Calculated properties

## rhombohedral Al2CaO6Sn in R3, rhombohedral
r2SCAN results
lowest optical phonon at the zone centre (negative if imaginary): 184.3 cm⁻¹
mean electronic relative permittivity: 3.632
long-wavelength refractive index (mean over directions): 1.906
birefringence (extraordinary less ordinary index): -0.066

## orthorhombic Al4As3N in Amm2, orthorhombic, +1% biaxial strain in the (010) plane
r2SCAN results
lowest optical phonon at the zone centre (negative if imaginary): -81.76 cm⁻¹